DFT results

MgZrCd (space group P4/nmm)
functional: r²SCAN
resistivity at 300 K: 29.1 μΩ cm

Cu2MgSnSe4 (space group I-4), nitrogen substitutional on selenium
functional: DD-RSH-CAM
transition level above valence band (0/-1): 1.06 eV
transition level below conduction band (0/-1): 0.29 eV

Mn3AlC (space group Pm-3m)
functional: PBEsol
bulk modulus: 239 GPa

Cu4Se3 (space group R-3m)
functional: optB86b-vdW
volume: 18.7 Å³ per atom

CsAgF3 (space group I4/mcm), (100) surface, ending in F over CsAgF
functional: r²SCAN
outer atoms move out from slab middle (F): -0.20 Å

Rb2AgAs3Se6 (space group P21/c), silver monovacancy
functional: r2SCAN+rVV10 with HSE06 band edges
remark: further charges may be stable
emission width at 300 K (electron capture at charge 0): 0.39 eV

Sc4InC2Sb (space group P-6m2)
functional: r²SCAN
colour CIELAB (L*): 75
colour CIELAB (a*): 0.00
colour CIELAB (b*): 8
colour CIELAB (C*): 8

monoclinic ZrO2, neutral oxygen monovacancy (on the site with bonds of Zr 2.15, Zr 2.17, Zr 2.26, Zr 2.27 Å), q = 0
functional: CCSD(T) embedded in RPA+
remark: this method missed its lab check
formation energy (against half a free O2 molecule): 6.90 eV

Ba2IrNiO6 (space group Fm-3m), +3% (001) biaxial strain
functional: HSE06
lowest optical phonon at the zone centre (negative if imaginary): 97.73 cm⁻¹

NaIO2F2 (space group Cmcm), at 300 K
functional: r²SCAN
lattice thermal conductivity: 1.6 W/(m K)
isotopically pure lattice thermal conductivity: 1.6 W/(m K)
lattice thermal conductivity in 100 nm grains: 1.4 W/(m K)
lattice thermal diffusivity: 0.71 mm²/s
isochoric heat capacity: 2.21 MJ/(m³ K)
heat capacity weighted anharmonic linewidth percent of frequency: 7.6

YSc2Mg5 (space group I4/mmm)
functional: r²SCAN
site moments (Y): -0.06 μB
site moments (Sc): 0.22 μB

Li3SbO3 (space group I-43m)
functional: r²SCAN
electron density of states mass: 3.4 m_e
effective density of conduction states at 300 K: 1.6e+20 per cm³
distance to the next conduction band: 0.00 eV
hole mass: 5.4 m_e
hole density of states mass: 11 m_e
effective density of valence states at 300 K: 9.4e+20 per cm³

Sc2Ni3Zn (space group P63/mmc)
functional: r²SCAN
reflectance (450 nm): 56 %
reflectance (550 nm): 63 %
reflectance (633 nm): 69 %
reflectance (650 nm): 69 %

CuHgSeI (space group Pna21)
functional: DD-r2SCANH with spin-orbit coupling
computed band gap: 1.54 eV

MgZn3F8 (space group Cm)
functional: r²SCAN
electron mass (at 6° from a): 0.54 m_e
electron mass (across that direction): 0.53 m_e

CaAu2In2 (space group P21/m)
functional: r²SCAN
elastic constant (C46): -1.9 GPa